Calculated properties

formula & symmetry & method & remark & result \\
\hline
Ga4AlAs4N & P1 & PET-OMat-S+D3(BJ) (machine-learned potential) & - & unit cell volume (Z = 1) 198.5 Å³; volume per atom 19.85 Å³ \\
In₂Ge₃Se₂Cl₂ & No. 164 & r²SCAN+rVV10 & - & volume of the unit cell (Z = 1) 240.7 Å³; volume per atom 26.74 Å³ \\
IrNi₃Fe₂ & No. 11 & r2SCAN & - & conventional cell volume 141.5 Å³; number of atoms in the cell 12 \\
AlB₂N₃ & No. 36 & r²SCAN+D3(BJ) & - & conventional cell volume 172.2 Å³; number of atoms in the cell 24 \\
Pt3AgB & C2/m & r2SCAN & - & volume of the unit cell (20 atoms) 289.8 Å³ \\
L12 Pt₃Cr & No. 221 & PBE0 & - & unit cell volume (4 atoms) 59.76 Å³ \\
gallium-I & - & PBE & - & unit cell volume 165.2 Å³; number of atoms in the cell 8; volume per atom 20.65 Å³ \\
In2AsSb & P3m1 & PBEsol & - & conventional cell volume (4 atoms) 125.6 Å³ \\
KCuTe & P4/nmm & PBEsol & - & unit cell volume (6 atoms) 156.5 Å³ \\
TaZr₃Ge₂ & No. 164 & r2SCAN & - & unit cell volume (6 atoms) 113.3 Å³; volume per atom 18.88 Å³ \\
AgCd₇ & No. 225 & vdW-DF-C09 & - & cell volume 637.6 Å³; number of atoms in the cell 32 \\
titanium aluminide (TiAl) & No. 187 & PBE & - & unit cell volume (Z = 1) 33.37 Å³; volume per atom 16.68 Å³ \\
Pt₅Rh & No. 12 & PBEsol & - & unit cell volume 177.4 Å³; number of atoms in the cell 12; volume per atom 14.78 Å³ \\
Fe₄TiTa & No. 216 & r²SCAN+rVV10 & doubtful & unit-cell volume 315.1 Å³; number of atoms in the cell 24 \\
CaFe2P2 & I4/mmm & PBE & - & conventional cell volume 145.5 Å³; number of atoms in the cell 10 \\
MoZrLi₂O₆ & No. 146 & r²SCAN+U & - & unit-cell volume (hexagonal axes, 30 atoms) 321.3 Å³; volume per atom 10.71 Å³ \\
In₄Au₅Ni & No. 12 & r2SCAN & - & volume of the conventional unit cell 407.7 Å³; number of atoms in the cell 20; volume per atom 20.39 Å³ \\
InGaS3 & R3m & r2SCAN & - & cell volume (hexagonal axes) 340.7 Å³; number of atoms in the cell 15 \\
Au₆Si & No. 123 & r2SCAN & - & volume of the conventional unit cell (7 atoms) 123.5 Å³ \\
Ni₂Mn & No. 141 & r2SCAN & - & volume of the unit cell (24 atoms) 276.2 Å³; volume per atom 11.51 Å³ \\
ordered Cd₀.₅Hg₀.₅S₀.₅Se₀.₅ & No. 31 & HSE06 & - & cell volume 219.5 Å³; number of atoms in the cell 8 \\
Pb₄As₃ & No. 166 & rev-vdW-DF2 & - & cell volume (hexagonal axes, Z = 3) 604.4 Å³ \\
Zr₂CN & No. 166 & PBE & - & unit-cell volume (hexagonal axes) 151.2 Å³; number of atoms in the cell 12 \\
WMoSi4 & C2/m & MACE-MPA-0 (machine-learned potential) & - & cell volume 324.8 Å³; number of formula units Z 4 \\
trigonal selenium & No. 154 & PBE+D3(BJ) & - & unit cell volume 73.33 Å³; number of atoms in the cell 3; volume per atom 24.44 Å³ \\
GaIr₂Fe₄As & No. 115 & PBE & - & conventional cell volume (8 atoms) 105.1 Å³; volume per atom 13.14 Å³ \\
GaFeNiMgO₅ & No. 8 & r²SCAN+U & - & conventional cell volume 186.7 Å³; number of formula units Z 2; volume per atom 10.37 Å³ \\
Ag4Sn2Se3STe2 & P1 & optPBE-vdW & - & unit cell volume 363.9 Å³; number of formula units Z 1; volume per atom 30.33 Å³ \\
Pd₆TiGe₆ & No. 191 & PBEsol & - & unit cell volume (Z = 1) 205.5 Å³ \\
Y3Rh2Sn & P4/mmm & PET-OMAD-S (machine-learned potential) & - & volume of the unit cell 128.6 Å³; number of atoms in the cell 6 \\
InBa & No. 2 & HSE06 & - & conventional cell volume (Z = 4) 309.4 Å³ \\
Ba2AuAs & R-3m & HSE06 & - & unit-cell volume (hexagonal axes, Z = 3) 466.5 Å³ \\